Calculated properties

[r2SCAN meta-GGA] tetragonal Cu4SSeTe2 (I-42m, #121): volume of the unit cell = 343.8 Å³, number of formula units Z = 2
[HSE06 hybrid DFT] tetragonal gallium aluminum antimonide GaAlSb2 (I-42d, #122): volume of the unit cell (16 atoms) = 466.4 Å³
[r2SCAN meta-GGA] orthorhombic barium strontium sulfide Ba2SrS3 (Immm, #71): volume of the unit cell (Z = 2) = 375.7 Å³, volume per atom = 31.31 Å³
[r2SCAN+rVV10] triclinic magnesium scandium tantalum oxide Mg2ScTaO6 (P-1, #2): volume of the unit cell = 227.6 Å³, number of formula units Z = 2